At the r²SCAN level, UVP (space group Pnma) shows a unit cell volume of 191.6 Å³ and a number of atoms in the cell of 12.

According to r²SCAN, CoCu2SiTe4 (space group I-42m, tetragonal) (remark: not the ground state) has a unit cell volume (Z = 2) of 415.9 Å³ and a volume per atom of 25.99 Å³.